First-principles data

* As1 Ni4 P2 S4 Sb1 [P1, no. 1]: SevenNet-l3i5 (machine-learned potential) unit-cell volume 183.3 Å³, number of atoms in the cell 12, volume per atom 15.28 Å³
* C1 Hf2 N1 [P4/mmm, no. 123]: PET-OMAD-S (machine-learned potential) unit cell volume (Z = 1) 47.16 Å³
* As1 Ba1 In1 [I41md, no. 109]: DFT (PBEsol) unit cell volume 374.3 Å³, number of formula units Z 4
* barium orthogermanate (Ba2GeO4) [Pna21, no. 33]: r2SCAN meta-GGA unit cell volume 954.2 Å³, number of atoms in the cell 56, volume per atom 17.04 Å³